Computed values

[r2SCAN+rVV10] In2Te2Se (Cc), at 300 K: lattice thermal conductivity (a) = 2.0 W/(m K), lattice thermal conductivity (b) = 1.3 W/(m K), lattice thermal conductivity (c) = 2.1 W/(m K)
[r2SCAN+rVV10] glassy La-Al-Zr-Hf-O (cation ratio La:Al:Zr:Hf = 70:15:10:5) (remark: a learned potential made the glass): density = 6.02 g/cm³
[r²SCAN] La5RhZn2 (Pbam): interband ε2 (0.5 eV) = 85, interband ε2 (0.75 eV) = 50, interband ε2 (1 eV) = 43, interband ε2 (1.25 eV) = 34, interband ε2 (1.5 eV) = 29, interband ε2 (2 eV) = 19
[r²SCAN] Al4Ga5Ag2 (C2/m, No. 12): field gradient Vzz (Ag) = -3.84 ×10²¹ V/m², field gradient's asymmetry (Ag) = 0.66
[r²SCAN] Ni2Co3Ta2 (C2/m, No. 12): states at Fermi level with spin-orbit coupling = 0.62 per eV per atom, cohesive energy with spin-orbit coupling = 5.58 eV/atom
[r2SCAN+rVV10] FeTa4P (P4/mcc, No. 124), Pt(Fe), 1 in 4: substitution energy = -1.12 eV
[r²SCAN] HfSc2Ca3As6(010) slab (C2/m, No. 12), 17.7 Å film: work function = 4.23 eV
[r2SCAN+rVV10] tetragonal LaOCl(001)/tetragonal Cu2CdGeSe4(001) interface: work of separation = 0.431 J/m², shortest distance across = 2.69 Å, interface dipole = -0.00918 eV
[HSE] InGaZnO4 (P2/m), Sn on In's site next to a vacancy of In, an ordered alloy (remark: the host may rearrange around v_In(0)): binding energy (positive if they attract) (between neutral defects) = 1.99 eV
[r²SCAN] CaZnO2 (Pnma), (001) surface, ending in O over Zn: theoretical gap at face = 1.77 eV
[HSE06 + spin-orbit coupling] PtSe2 (R-3m, No. 166): undoped Seebeck coefficient (a, 300 K) = -630 μV/K, undoped Seebeck coefficient (a, 600 K) = -318 μV/K, undoped Seebeck coefficient (a, 900 K) = -212 μV/K, undoped Seebeck coefficient (c, 600 K) = -96 μV/K, undoped Seebeck coefficient (c, 900 K) = -113 μV/K
[r²SCAN] Ag2Pu (P6/mmm, No. 191): density = 11.93 g/cm³, energy above competing phases = -155 meV/atom, cohesive energy = 3.16 eV/atom, states at Fermi level = 0.67 per eV per atom